Ag2 As1 B3 S8 (P-4) was studied in r²SCAN, where its density ρ equals 3.77 g/cc and its energy of cohesion equals 3.87 eV/atom.
Within r2SCAN+rVV10, Mo1 S3 (P2_1/m) is found to have a density ρ of 3.88 g/cc, an energy above the lowest-energy combination of other phases of 292 meV atom⁻¹ and an energy of cohesion of 4.26 eV/atom.
Within PBEsol, Ca1 Cd1 H4 O8 Si2 (P1) is found to have a density ρ of 3.72 g/cc.
Cl6 Sc1 Tl3 (Fm-3m) was studied in r²SCAN, where its density ρ equals 4.45 g/cc and its energy of cohesion equals 3.45 eV/atom.